Within r2SCAN+rVV10, a TaO2(100)/CuAlTe2(110) stack is found to have a shortest distance across the interface of 1.80 angstrom and an interfacial dipole shift of 0.308 eV.
a WB2(10-12)/MgO(100) stack was studied in r2SCAN+rVV10, where its shortest distance across the interface equals 2.12 angstrom and its interfacial dipole shift equals 1.73 eV.